α-quartz silica [P3221, no. 154], Hf_{Si}–Na_{i} pair by r2SCAN meta-GGA -> metastable transition level above valence band (+1/0) 5.89 eV
MnBa2O3 [P-3m1, no. 164], pressure: 8 GPa by PBEsol+SOC -> largest spin moment on one atom 4.409 μB, largest orbital moment on one atom, in size 0.001 μB
Ga3SiCN3 [Pmn21, no. 31] by r2SCAN, averaged at 300 K, over all directions -> mean hole mass 1.02 mₑ
pyrochlore Ir2Eu2O7 by r2SCAN meta-GGA -> reflectance (450 nm) 19 %, reflectance (550 nm) 11 %, reflectance (633 nm) 3 %, reflectance (650 nm) 2 %